{"formula": "Ti6GaAs2", "sg": "P-62m", "xc": "r²SCAN", "modulus of elasticity in shear [GPa]": 77.4, "E-modulus [GPa]": 196, "Poisson's ratio σ": 0.27, "D_calc [g/cm³]": 5.79, "bulk modulus [GPa]": 139, "universal elastic anisotropy (A_U)": 0.15}
{"formula": "Cl6CoMnRb", "sg": "P1, triclinic", "xc": "r2SCAN+U+rVV10", "electron DOS mass m_de [m_0]": 8.2, "N_C (300 K) [cm⁻³]": 5.8e+20, "energy separation to the next conduction band of the same spin [eV]": 2.25, "valence-band hole effective mass [m_0]": 8.7, "effective hole mass for density of states calculations [m_0]": 8.2, "effective density of states for holes at T = 300 K [cm⁻³]": 5.9e+20}